DFT results

| Formula | Symmetry | Theory | Remark | Result |
|---|---|---|---|---|
| LiSmAu2P2 | P-3m1 | DFT-PBEsol | another spin order may be lower | magnetic moment 5.34 μB per formula unit |
| hexagonal Be4MoTi | P63/mmc, no. 194 | DFT-r2SCAN | the magnetic order is undecided | magnetic moment 0.00 μB/formula unit |
| tetragonal B2MnNb2 | P4/mbm, no. 127 | DFT-PBEsol | the magnetic order is undecided | total magnetization 0.41 μB per formula unit |
| trigonal ILaOs | P-3m1, no. 164 | r2SCAN+rVV10 | - | total magnetic moment per formula unit 0.00 μB |
| orthorhombic Ga2Sc6Sn | Immm, no. 71 | DFT-r2SCAN | - | magnetic moment per formula unit 1.73 μB |
| monoclinic HfS4V | Pc, no. 7 | HSEsol | another spin order may be lower | total magnetic moment per formula unit 1.00 μB |
| orthorhombic potassium monoferrite | Pbca, no. 61 | DFT (LDA) | in its own antiferromagnetic order | net magnetic moment 0.00 μB/formula unit |
| tetragonal Eu4OSb2 | I4/mmm, no. 139 | HSEsol | - | total spin moment 28.0 μB per formula unit |